Computed values

InNaO6V2 (C2/c)
functional: PBE+U
calculated E_CBM − E_VBM over the mesh k-points only (may exceed the true E_g, taken as 0 if below 0.1 eV): 1.69 eV